| compound | space group | method | standard entropy at 298.15 K [J/(mol K)] |
|---|---|---|---|
| ZrTiN2 | R-3m | PET-OMAD-S (machine-learned potential) | 71.76 |
| KCdSb | P4/nmm, tetragonal | PET-OMAD-S (machine-learned potential) | 141.51 |